Calculated properties

At the r2SCAN meta-GGA level, anti-CdI2-type Ti2O (P-3m1) (-1% uniaxial strain along [1-100]) shows a D(E) averaged from about 0.2 eV below to about 0.2 eV above E$_F$ of 0.327 states/eV per atom, an average v$_F$ of 4.206 10⁵ m/s, an energy relative to the unstrained structure of 1.154 meV atom⁻¹ and a uniaxial stress (+ tensile, − compressive) of -2.977 GPa.
According to MS2, rock-salt GaP (Fm$\bar{3}$m, cubic) has a D(E) averaged from about 0.2 eV below to about 0.2 eV above E$_F$ of 0.523 states/eV per atom and an average v$_F$ of 8.035 10⁵ m/s.
According to DFT (PBEsol), CrPt$_5$ (P4/mmm, tetragonal) has a D(E) averaged from about 0.2 eV below to about 0.2 eV above E$_F$ of 1.270 states/eV per atom, a spin polarisation near the Fermi level of 5.28 % and a maximum site-projected spin moment of 0.447 Bohr magnetons.
According to HSE12, Sc$_2$Au$_2$CuZnAl$_2$ (P$\bar{4}$m2, tetragonal) has a D(E) averaged from about 0.2 eV below to about 0.2 eV above E$_F$ of 0.164 states/eV per atom.